BaSr2CrO5 (I4/mcm) by r2SCAN+U -> rms displacement along one axis at 298 K (Ba) 0.090 Å, rms displacement along one axis at 298 K (Sr) 0.082 Å, rms displacement along one axis at 298 K (Cr) 0.070 Å, rms displacement along one axis at 298 K (O) 0.111 Å
V13Al3 (Amm2) by r2SCAN with spin–orbit coupling -> magnetic anisotropy energy 0.0031 meV per magnetic atom, spin magnetisation 0.06 T
CaRuGa5 (P4/mmm, #123) by r²SCAN -> energy of formation -0.4 eV/atom
Fe3Au2 (P4/mmm, #123), in the Fe3Ni2 lattice by HSE (remark: doubtful: it relaxed to a cell whose proportions differ from the given one's by over 8%) -> calculated band gap 0.0 eV